DFT results

tetragonal Sc$_2$Pt$_9$Zn intermetallic (P4/mmm, tetragonal) was studied in r²SCAN, where its unit-cell volume (Z = 1) equals 185.0 Å³. monoclinic ICl (P2$_1$/c, monoclinic) was studied in PET-OMATPES (a learned potential that was trained on r2SCAN), at its own relaxed structure and not DFT's, where its unit-cell volume equals 599.7 Å³, its number of atoms in the cell equals 16 and its volume per atom equals 37.48 Å³. Within LDA, tetragonal yttrium gallium silicide YGaSi$_2$ (P4/mmm, tetragonal) is found to have a unit cell volume of 69.33 Å³, a number of formula units Z of 1 and a volume per atom of 17.33 Å³. Within TPSS, cubic calcium bismuth tantalum oxide Ca$_2$BiTaO$_6$ (Fm$\bar{3}$m, cubic) is found to have a cell volume V (Z = 4) of 614.1 Å³.